Simulation summary

At the PBEsol level, Nb2MoO8 (Cmm2) (+3% biaxial strain in the (001) plane) shows a volume of 14.5 Å³ per atom.

According to r2SCAN+U, PbMnS<sub>2</sub>O<sub>8</sub> (P4<sub>3</sub>2<sub>1</sub>2, No. 96) has an energy separation to the next valence band of the same spin of 0.00 eV.

According to LDA, Al<sub>5</sub>NiCo<sub>2</sub> (I4mm, No. 107) (-2.4% uniaxial strain parallel to [100]) has a computed E<sub>g</sub> of 0.00 eV.

According to r2SCAN, Pd<sub>9</sub>V<sub>2</sub>Ti (P4/mmm, No. 123) has an EFG tensor eigenvalue V<sub>zz</sub> for Ti of -0.44 ×10²¹ V/m², an asymmetry parameter of the electric field gradient at Ti of 0.00, a magnitude of C<sub>Q</sub>(Ti) of 2.60 MHz, a position of the highest-frequency peak in the titanium NQR spectrum of 0.557 MHz, an EFG tensor eigenvalue V<sub>zz</sub> for V of -0.23 ×10²¹ V/m² and an asymmetry parameter of the electric field gradient at V of 0.00.

At the HSE06 level, Y<sub>2</sub>Sr<sub>2</sub>O<sub>5</sub> (Cmcm, No. 63) shows a computed E<sub>g</sub> (direct) of 4.84 eV.

At the r2SCAN level, MoNb<sub>2</sub>Ti<sub>6</sub> (P-3m1, No. 164) shows a CIELAB lightness L* of 76, a redness (a*) of 2, a b* of 2 and a CIELAB chroma C* of 2.

According to r2SCAN, Fe<sub>2</sub>CoTe<sub>3</sub> (Imm2, No. 44) has a net magnetization of 0.00 Bohr magnetons per atom.

According to HSE06, GaCdPdBa (R3m, No. 160) (-2% uniaxial strain parallel to [0001]) has a softest optical mode frequency at q = 0 (negative if unstable) of 63.61 cm⁻¹.

At the r2SCAN level, CuK<sub>6</sub>F<sub>12</sub> (R-3, No. 148) shows an average volume of potassium atoms by Bader partitioning of 19.4 Å³, an average volume of copper atoms by Bader partitioning of 7.2 Å³ and an average volume of fluorine atoms by Bader partitioning of 16.5 Å³.

At the HSE06 level, NbTi<sub>2</sub>CN<sub>2</sub> (Imm2, No. 44) shows a computed E<sub>g</sub> of 0.00 eV.

According to r2SCAN with HSE06 band edges, P on Si's site in Cu2ZnSiS4 (Pc) (in the growth that favours it most) has a formation energy with the Fermi level at midgap of 1.34 eV.

At the r2SCAN level, Ga<sub>5</sub>Ag<sub>3</sub>Sr<sub>2</sub> (Ibam, No. 72) shows a plasma energy ħω_p of 4.07 eV, a root-mean-square Fermi velocity of 5.95 ×10⁵ m/s, a ρ<sub>0λ</sub> product of 18.8 ×10⁻¹⁶ Ω m², a lowest free-carrier plasma energy of 3.89 eV, a max. plasma freq. of 4.38 eV and a resistivity × MFP along the best axis of 16.0 ×10⁻¹⁶ Ω m².

According to r2SCAN, Heusler InCu<sub>2</sub>Er has an interband ε<sub>2</sub> at 0.5 eV of 17, an interband ε<sub>2</sub> at 0.75 eV of 15, an interband ε<sub>2</sub> at 1 eV of 26, an interband ε<sub>2</sub> at 1.25 eV of 24, an interband ε<sub>2</sub> at 1.5 eV of 20 and an interband ε<sub>2</sub> at 2 eV of 16.

According to vdW-DF3-opt2, KRbCs<sub>4</sub>Sb<sub>2</sub> (P-6m2, No. 187) (remark: doubtful: it includes the strain energy of another functional's geometry) has an enthalpy of formation of -0.46 eV per atom.

At the r2SCAN+rVV10 level, Pt<sub>4</sub>VMnZr<sub>2</sub> (Cmmm, No. 65) shows a near-Fermi-level density of states (DOS, window half-width ≈ 0.2 eV) of 0.580 states/eV per atom, a spin polarization around the Fermi energy of 5.09 % and a largest single-site spin moment (m<sub>max</sub>) of 4.089 μ_B.

According to r2SCAN, strontium metaborate (SrB<sub>2</sub>O<sub>4</sub>) (Pbcn, No. 60) (300 K) has a phonon frequency at 90% of cumulative κ<sub>lat</sub> (grain size 100 nm) of 788 cm⁻¹.

According to HSE06, WMnF<sub>6</sub> (R-3, No. 148) has a largest magnitude of the magnetisation integrated over one Mn-centred atomic sphere of 4.28 μ_B and a largest magnitude of the magnetisation integrated over one W-centred atomic sphere of 0.95 μ_B.

At the r2SCAN level, diffusion of interstitial Ta in zinc-blende ZnTe (q = +2, unpaired electrons: 3) (remark: The search reached its limit of time before it had tried every likely hop, so a lower path is likelier than usual; If the spin changes on the way, to 1 unpaired electrons, the barrier in r2SCAN could be as low as 1.74 eV; this method missed its lab check) shows a migration energy barrier for 3D percolation of 1.87 eV.

According to r2SCAN+rVV10, C12H14N2O6S (C2/c) has an energy above the convex hull of 240 meV per atom, an atomization energy per atom of 4.79 eV per atom and a D<sub>calc</sub> of 1.60 g/cm3.

At the r2SCAN level, Eu<sub>2</sub>RbF<sub>7</sub> (Cmmm, No. 65) shows an energy separation to the next valence band of the same spin of 0.01 eV and a magnitude of the VBM offset between spin channels of 0.05 eV.

At the r2SCAN+rVV10 level, (C<sub>3</sub>H<sub>6</sub>O)(Br<sub>2</sub>) (C2/c, No. 15) shows a conduction-band effective mass along the [101] axis of 0.71 m_e.

At the r2SCAN level, D022 titanium trialuminide (I4/mmm, No. 139) shows a mean linear expansion coefficient α at 1000 K of 11.8 ×10⁻⁶ K⁻¹ and a mean linear expansion coefficient α at 1300 K of 12.0 ×10⁻⁶ K⁻¹.

According to r2SCAN+rVV10, perovskite-type Rh<sub>3</sub>ScB has an enthalpy of formation of -0.79 eV per atom.

According to r2SCAN, strontium monoxide (SrO) (P6<sub>3</sub>/mmc, No. 194) has a net magnetization of 0.00 Bohr magnetons per atom.

According to r2SCAN shifted to the HSE06 gap, MgNb2O6 (P21/c) has a long-wavelength limit of the optical refractive index n<sub>∞</sub> of 2.14, an optical permittivity ε<sub>opt</sub> of 4.57, a n(589 nm) of 2.20, a long-wavelength refractive-index anisotropy of 0.144, a birefringence at 589 nm of 0.154 and an Abbe number of 25.

According to r2SCAN+rVV10, AuAg<sub>2</sub>TlBr<sub>6</sub> (P1, No. 1) has a computed minimum direct band gap with spin-orbit coupling of 0.59 eV.

At the r2SCAN+U+rVV10 level, SnMn<sub>2</sub>Cl<sub>6</sub> (P-31m, No. 162) shows an EFG tensor eigenvalue V<sub>zz</sub> for Mn of 0.22 ×10²¹ V/m², an asymmetry parameter of the electric field gradient at Mn of 0.00, a magnitude of C<sub>Q</sub>(Mn) of 1.72 MHz, a position of the highest-frequency peak in the manganese NQR spectrum of 0.515 MHz, an EFG tensor eigenvalue V<sub>zz</sub> for Sn of -0.34 ×10²¹ V/m² and an asymmetry parameter of the electric field gradient at Sn of 0.00.

According to r2SCAN, CaGa2As2 (P63/mmc) (at 600 K) has a phonon frequency at 50% of cumulative κ<sub>lat</sub> (grain size 100 nm) of 76 cm⁻¹ and a phonon frequency at 90% of cumulative κ<sub>lat</sub> (grain size 100 nm) of 158 cm⁻¹.

According to r2SCAN with spin–orbit coupling, holes in ThP2O7 (Pa-3) (remark: The holes are so heavy that they may hop rather than move in bands, which the calculation assumes) has a Seebeck coefficient (1e+18 cm⁻³ doping, 900 K) of 861 μV/K, a Seebeck coefficient (1e+19 cm⁻³ doping, 900 K) of 662 μV/K, a Seebeck coefficient (1e+20 cm⁻³ doping, 900 K) of 464 μV/K and a Seebeck coefficient (1e+21 cm⁻³ doping, 900 K) of 265 μV/K.

At the r2SCAN with HSE06 band edges level, F on O's site in scheelite SrWO4 (I41/a) shows a ZPL energy for hole capture by the 0 charge state of 4.21 eV, a Franck-Condon shift d<sub>FC</sub> for capture of a hole by a center of charge 0 of 1.20 eV, an average phonon energy for hole capture in charge state 0 of 62 meV, a S (Huang–Rhys, lower bound) for h⁺ capture at q = 0 of 19.3, a classical barrier ΔE<sub>b</sub> for non-radiative hole capture in the 0 charge state of 1.88 eV and an emission peak energy for radiative hole capture in charge state 0 of 3.01 eV.

At the HSE06 with spin–orbit coupling level, conduction electrons in CuMgYP<sub>2</sub> (P3m1, No. 156) shows a Seebeck coefficient (1e+18 cm⁻³ doping, 300 K) of -519 μV/K, a Seebeck coefficient (1e+19 cm⁻³ doping, 300 K) of -322 μV/K, a Seebeck coefficient (1e+20 cm⁻³ doping, 300 K) of -143 μV/K and a Seebeck coefficient (1e+21 cm⁻³ doping, 300 K) of -50 μV/K.

At the r2SCAN+U+rVV10 level, CrMgCsCl<sub>6</sub> (P312, No. 149) shows an energy above the convex hull of 37 meV per atom and a D<sub>calc</sub> of 2.64 g/cm3.